1. tetragonal Ca2Ir5InSi2 (space group P4/mbm, tetragonal): DFT (r2SCAN) magnitude of the In quadrupole coupling constant 122 MHz, highest ν_NQR(In) 20.3 MHz, principal EFG component V_zz at the Si site -1.73 ×10²¹ V/m²
2. orthorhombic Be2Al2O5 (space group Pna21, orthorhombic): DFT (r2SCAN) net magnetic moment μ 0.00 μB per atom
3. orthorhombic SbAsSe3 (space group Pnma, orthorhombic), As monovacancy, in the growth regime where the defect forms most readily: r²SCAN+rVV10 with HSE06 band edges ΔH_f (E_F = E_VBM + E_g/2) 0.75 eV
4. YPO4(100) (I41/amd) grown on MoSe2(0001) (P63/mmc): r²SCAN+rVV10 with HSE06 band edges valence band offset (YPO4 relative to MoSe2) -3.47 eV, conduction band offset (YPO4 relative to MoSe2) 3.00 eV
5. S18Sb53Se7Te22 glass: r²SCAN with HSE06's shift (remark: a learned potential made the glass; this method failed a lab check: Tauc gap, between like materials) calculated optical band gap (Tauc) 0.669 eV
6. tetragonal CrZn2Al (space group P4/mmm, tetragonal): DFT (r2SCAN) ε_1 at 633 nm 4.0, imaginary dielectric function ε_2(633 nm) 21
7. monoclinic Li6Ge2O7 (space group P21/c, monoclinic): r²SCAN shifted to the HSE06 gap refractive index n for 589 nm light polarised at 39° to the c axis 1.67, 589 nm refractive index along an indicatrix axis inclined at 11° to a 1.68, refractive index at 589 nm for light polarized along b 1.68
8. monoclinic Ba4Cu11Te8S2 (space group Pm, monoclinic): DFT (r2SCAN) mean Ba Bader volume 26.9 Å³, mean Cu Bader volume 13.9 Å³, mean Te Bader volume 34.4 Å³, mean S Bader volume 28.3 Å³
9. monoclinic La2Mo2Ge2C (space group C2/m, monoclinic): DFT (r2SCAN) bulk modulus 109 GPa
10. tetragonal MnIr5Al4 (space group P4/mmm, tetragonal): DFT (r2SCAN) formation energy from the elements -0.93 eV/atom
11. ZnAl2O4 spinel (space group Fd-3m), neutral Al vacancy, Al-rich: DFT (r2SCAN) formation energy before relaxation 13.73 eV, change in total magnetic moment 3 μ_B
12. triclinic C5H6N2O5 (space group P-1, triclinic): r²SCAN+rVV10 effective electron mass along a direction 13° from [010] 3.4 m_e, electron effective mass at 20° from the normal to the bc plane 5.0 m_e, electron effective mass at 2° from the normal to the ab plane 38 m_e
13. trigonal Rb3Sb2Br9 (space group P-3m1, trigonal): r²SCAN+rVV10 principal EFG component V_zz at the Sb site -3.75 ×10²¹ V/m², Sb-site field-gradient asymmetry parameter 0.00, magnitude of the Sb quadrupole coupling constant 49.2 MHz, highest ν_NQR(Sb) 14.8 MHz
14. Au(111)/monolayer MoTe2: r²SCAN+rVV10 with HSE06 band edges (remark: this method failed a lab check: a barrier's change between two contacts, against spectra) electron barrier height 0.623 eV, hole barrier height 0.753 eV
15. orthorhombic Ba2La2O5 (space group Pnma, orthorhombic): DFT (r2SCAN) static dielectric constant κ 22.0
16. InxAl1−xP (x = 0.9375)/InxGa1−xAs (x = 0.5), (001) orientation, at the in-plane lattice constant of InP: HSE06 + SOC conduction band offset (In0.5Ga0.5As relative to In0.9375Al0.0625P) -0.379 eV, valence band offset (In0.9375Al0.0625P relative to In0.5Ga0.5As) -0.452 eV, calculated energy gap of In0.9375Al0.0625P 1.483 eV, calculated energy gap of In0.5Ga0.5As 0.652 eV